DFT results

Compound	Space group	Functional	Remark	Formation energy from exact exchange plus RPA correlation (EXX+RPA) [eV per atom]
Sr3Si2As4	C2/c	the RPA on formation and cohesion (on r²SCAN's orbitals)	from grey As	-0.95